Computed values

r2SCAN gives La2Co2Ga in Immm a total spin moment of 2.46 μB/formula unit.

r2SCAN predicts that Al3BN4 in Cm has a total spin moment of 0.00 μB/formula unit.

r2SCAN gives AlZn2Fe6 in C2/m a magnetic moment per formula unit of 14.97 μB.

r2SCAN predicts that LaNi2 in I4/mmm has a magnetic moment of 0.00 μB/formula unit.

r2SCAN predicts that Pb2CuPuS5 in Cmc21 has a magnetic moment per formula unit of 0.00 μB.

PBEsol+SOC gives Cu4EuP3 in P4/mmm a net magnetic moment of 6.60 μB/formula unit.

r2SCAN+U predicts that MnNiLu2O6 in P21/c has a total spin moment of 5.0 μB/formula unit.

r2SCAN predicts that FeAl (iron monoaluminide) in R-3m (remark: the magnetic order is undecided) has a net magnetic moment of 2.29 μB per formula unit.

LDA gives L12 GaFe3 in Pm-3m a net moment of 6.46 μB/formula unit.

r2SCAN+rVV10 predicts that Al4CdHgTe8 in C2 has a total spin moment of 0.00 μB/formula unit.

r2SCAN gives Pd3Te2 in Cmcm a total spin moment of 0.00 μB/formula unit.

r2SCAN gives GaAu in Pnma a net magnetic moment of 0.00 μB/formula unit.

r2SCAN predicts that ZnNiRhMn in Pmmm (remark: another spin order may be lower) has a net magnetic moment of 4.56 μB per formula unit.

r2SCAN gives Pd2EuSi2 in I4/mmm a magnetic moment of 0.00 μB/formula unit.

TPSS gives CrFe2Al in F-43m a total magnetic moment of 6.44 μB per formula unit.

optB88-vdW predicts that UCd in P4/mmm (remark: another spin order may be lower) has a total spin moment per formula unit of 1.53 μB.

PBEsol predicts that Pt11Ge6 in P-4m2 has a net magnetic moment of 0.00 μB per formula unit.

r2SCAN+rVV10 predicts that Fe6Ga in R-3m has a net magnetic moment of 15.23 μB/formula unit.

r2SCAN+U+rVV10 predicts that RbNiBr3 (rubidium nickel tribromide) in P63/mmc has a total magnetic moment of 0.00 μB/formula unit.

r2SCAN gives CuCrSe2 (copper chromium diselenide) in P63mc (remark: the magnetic order is undecided) a net magnetic moment of 3.0 μB per formula unit.

r2SCAN+rVV10 predicts that InCdCsS3 in C2/c has a net moment per formula unit of 0.00 μB.

r2SCAN gives AgY in Pm-3m a net moment of 0.00 μB/formula unit.

r2SCAN gives Tl2InTi15O12Te6 in P4/mmm (remark: the magnetic order is undecided) a magnetic moment per formula unit of 0.00 μB.

r2SCAN+rVV10 predicts that CrVO4-type aluminium phosphate has a net magnetic moment of 0.00 μB/formula unit.

r2SCAN+D3(BJ)-ATM gives WRuO4 in P-6m2 (remark: another spin order may be lower) a total magnetic moment of 1.77 μB per formula unit.

r2SCAN predicts that GaCu2Sc8 in C2/m has a magnetic moment per formula unit of 0.00 μB.

PBE+U gives VCuSrF7 in C2 (remark: another spin order may be lower) a magnetic moment per formula unit of 1.0 μB.

r2SCAN predicts that ZrSc2 in Cmcm (remark: the magnetic order is undecided) has a magnetic moment per formula unit of 0.60 μB.

r2SCAN+rVV10 predicts that ZnHg2Te2I2 in P1 has a magnetic moment of 0.00 μB per formula unit.

r2SCAN gives MgRhIr2AlGe in Pnma a total spin moment per formula unit of 0.00 μB.

rMS-RPBEl predicts that NiTlF6 in R-3 (remark: other calculations of this phase find no net moment) has a net magnetic moment of 1.00 μB per formula unit.

r2SCAN gives Nb15PbB16 in Cmm2 a net magnetic moment of 0.00 μB per formula unit.